* DyVO4 (space group I41/a, #88), at a temperature of 300 K: DFT-r2SCAN frequency below which heat is carried in 100 nm grains (50%) 83 cm-1, frequency below which heat is carried in 100 nm grains (90%) 293 cm-1
* HfRuTe (space group F-43m, #216), at a temperature of 600 K: DFT-r2SCAN frequency below which heat is carried in 100 nm grains (50%) 91 cm-1, frequency below which heat is carried in 100 nm grains (90%) 155 cm-1
* CuZn2GaTe4 (space group I-42m, #121), at a temperature of 300 K: r²SCAN+rVV10 frequency below which heat is carried in 100 nm grains (50%) 50 cm-1, frequency below which heat is carried in 100 nm grains (90%) 94 cm-1
* LaCuZnP2 (space group P3m1, #156), at a temperature of 300 K: DFT-r2SCAN frequency below which heat is carried in 100 nm grains (50%) 70 cm-1, frequency below which heat is carried in 100 nm grains (90%) 111 cm-1
* Dy3NiGaS7 (space group P63, #173), at a temperature of 300 K: DFT-r2SCAN frequency below which heat is carried in 100 nm grains (50%) 43 cm-1, frequency below which heat is carried in 100 nm grains (90%) 108 cm-1
* CaMg3Si4O12 (space group C2, #5), at a temperature of 300 K: DFT-r2SCAN frequency below which heat is carried in 100 nm grains (50%) 112 cm-1, frequency below which heat is carried in 100 nm grains (90%) 343 cm-1
* AlPTe4 (space group P-42c, #112), at a temperature of 300 K: r²SCAN+rVV10 frequency below which heat is carried in 100 nm grains (50%) 28 cm-1, frequency below which heat is carried in 100 nm grains (90%) 110 cm-1
* AgIn2AsS2 (space group I-4m2), at 300 K: r²SCAN+rVV10 frequency below which heat is carried in 100 nm grains (50%) 50 cm-1, frequency below which heat is carried in 100 nm grains (90%) 122 cm-1